Calculations on Sr₃CuIn₃ (space group C2/m) with r²SCAN yield a cell volume V (Z = 4) of 869.4 Å³.
With GGA-PBEsol, we obtain for V₆PdPt (space group Pm-3) a unit cell volume (8 atoms) of 107.3 Å³.
Calculations on K₂NaBAs₂ (space group Immm) with r2SCAN+rVV10 yield a conventional cell volume (Z = 2) of 349.8 Å³.
With r2SCAN+rVV10, we obtain for Fe(OH)₂Cl·H₂O (space group P1) a unit-cell volume of 87.30 Å³, a number of formula units Z of 1 and a volume per atom of 9.700 Å³.
Calculations on Ag₃NpBr₆Cl₂ (space group C2/m) with r2SCAN+rVV10 yield a cell volume (Z = 2) of 662.4 Å³ and a volume per atom of 27.60 Å³.
With rev-vdW-DF2, we obtain for La2Pd2GaAs (space group P-6m2) a volume of the conventional unit cell of 138.3 Å³ and a number of formula units Z of 1.
With MACE-MPA-0 (machine-learned potential), we obtain for β-NiMn a volume of the conventional unit cell (2 atoms) of 25.26 Å³ and a volume per atom of 12.63 Å³.
Calculations on C₁₀H₈As₃O₆V (space group C2) with r2SCAN+D3(BJ)-ATM yield a cell volume V of 731.8 Å³ and a number of formula units Z of 2.
With PET-OMat-S (machine-learned potential), we obtain for PbCdHgSn₂S₅ (space group I4mm) (remark: doubtful: the cells may differ in a second way, such as a distortion that only some of them made, so their differences needn't come from the stated change) a volume of the unit cell of 484.3 Å³ and a number of atoms in the cell of 20.
Calculations on Ga₅PAsSb₃ (space group R3m) with HSE12+SOC yield a cell volume V (hexagonal axes) of 772.8 Å³, a number of formula units Z of 3 and a volume per atom of 25.76 Å³.
With vdW-DF-C09, we obtain for CoVO₄ (space group Cmmm) a volume of the conventional unit cell (12 atoms) of 108.7 Å³ and a volume per atom of 9.054 Å³.
Calculations on TaWO4 (space group Pmmm) with r²SCAN yield a conventional cell volume (Z = 2) of 137.4 Å³.